formula & space group & method & result \\
\hline
Ta2O3 & C2/c & DFT (LDA) & volume of the conventional unit cell 219.3 Å³; number of formula units Z 4; volume per atom 10.97 Å³ \\
monoclinic La2Mn2Si2C & C2/m, #12 & DFT-PBE & conventional cell volume (14 atoms) 254.9 Å³; volume per atom 18.21 Å³ \\
hexagonal uranium diboride (UB2) & P6/mmm, #191 & PET-OMATPES (a learned potential that was trained on r2SCAN), at its own relaxed structure and not DFT's & volume of the unit cell (3 atoms) 33.36 Å³ \\
CdSe & P63/mmc & rSCAN & volume of the conventional unit cell (Z = 2) 92.81 Å³ \\
triclinic KCu2Cl4F & P-1, #2 & DFT-r2SCAN & unit cell volume (64 atoms) 1459 Å³ \\
Ga3AlN2As2 & Cmm2 & DFT-HSE06 & unit cell volume 260.2 Å³; number of atoms in the cell 16 \\
tetragonal MgScRh & I4mm, #107 & r2SCAN+rVV10 & unit cell volume 109.4 Å³; number of formula units Z 2 \\
rock-salt NbC & Fm-3m & DFT-PBE & cell volume 89.70 Å³; number of atoms in the cell 8 \\